Calculated properties

r2SCAN + spin-orbit coupling gives Cs4P2Se9 [C2/c] a spin-splitting energy ΔE (VB) of 0.00 meV, a valence-band spin-splitting coefficient α of 0.00 eV Å, a conduction band spin-splitting energy of 0.00 meV and a spin-splitting coefficient α_CB of 0.00 eV Å.

r²SCAN gives RhIrGaAl [F-43m] an average Bader charge of Rh of -1.08 e, an average Bader charge of Ir of -1.89 e, an average Bader charge of Ga of 0.78 e and an average Bader charge of Al of 2.19 e.

r²SCAN gives LaPdGeSi [Cmcm] a reflectivity at 450 nm of 45 %, a reflectivity at 550 nm of 48 %, a reflectivity at 633 nm of 52 % and a reflectivity at 650 nm of 53 %.

r²SCAN gives EuI3O9 [P21/c] a computed band gap E_g of 0.39 eV.

r2SCAN+rVV10 with HSE06 band edges predicts that a film of thallium indium disulfide (0001) on silicon(110), lattice match 4 has a valence band lineup (film measured from the substrate) of 0.299 eV and a conduction band lineup (film measured from the substrate) of -0.0331 eV.

HSE gives ZnSc2O [R3m] (on the lattice of MgSc2O) a lowest zone-center optical phonon frequency (negative if imaginary) of 85.48 cm⁻¹.

HSE predicts that SrSF [C2/m] has a lowest zone-center optical phonon frequency (negative if imaginary) of 90.37 cm⁻¹.

r²SCAN gives Ag5BiF8 [I-4] a centre of the most intense infrared absorption band of 175 cm⁻¹, an I_IR of the strongest band of 1212 km/mol, a total IR intensity of 3624 km/mol and a largest ω_LO among the polar modes of 342 cm⁻¹.

GGA-PBEsol gives Al3BN3P [P3m1] (remark: without LO-TO splitting) a top zone-centre optical mode of 911 cm⁻¹.

r²SCAN predicts that LaPdCuSn2 [P21/m] has a CIE 1976 lightness of 75, a redness (a*) of 3, a b* value of 5 and a C* value in CIELAB color space of 6.

evGW0@r2SCAN gives Ca3Mg2Cu2P4 [P-3m1] a computed band gap E_g of 1.07 eV.

r2SCANh gives SrTeO4 (strontium tellurate) [Pbcn] an ε_s of 9.0.

SevenNet-0 (machine-learned potential) predicts that AuSi [Pnma] (on the lattice of AuAl) (remark: doubtful: it relaxed to a cell whose proportions differ from the given one's by over 8%) has a lowest zone-center optical phonon frequency (negative if imaginary) of -28.06 cm⁻¹.

r2SCAN with HSE06 band edges predicts that the Bi self-interstitial (Bi_i) in BiTaO4 (bismuth orthotantalate) [Pnna] (remark: further charges may be stable) has a (+5/+4) transition level below the conduction band of 3.67 eV, a (+4/+3) transition level above the valence band of 0.92 eV, a (+4/+3) transition level below the conduction band of 3.54 eV, a (+3/+1) transition level above the valence band of 3.01 eV and a (+3/+1) transition level below the conduction band of 1.44 eV.

LDA gives BN (boron nitride) [P-6m2] a lowest zone-center optical phonon frequency (negative if imaginary) of 54.48 cm⁻¹.

r2SCAN+U predicts that CrP2O7 [P-1] has an E(VB) − E(VB−1) in the spin channel of the valence-band maximum of 0.00 eV.